Calculated properties

Task: estimate the DFT (r2SCAN) result for rhombohedral Ba₂Pd₆SnAs (barium palladium tin arsenide) (space group R3̄m, rhombohedral).
Answer: enthalpy of formation -0.69 eV per atom

Q: What does DFT (r2SCAN) give for orthorhombic Ag₂HfGeO₅ (space group Pnma, orthorhombic)?
A: The enthalpy of formation is -1.90 eV per atom.

Task: estimate the DFT (r2SCAN) result for orthorhombic Rb₂Sn₂O₃ (rubidium tin oxide) (space group Pnma, orthorhombic).
Answer: enthalpy of formation -1.56 eV per atom

Q: What does DFT (r2SCAN) give for tetragonal Sc₂Zr₂BiAs (scandium zirconium bismuth arsenide) (space group I4mm, tetragonal)?
A: The enthalpy of formation is -0.79 eV per atom.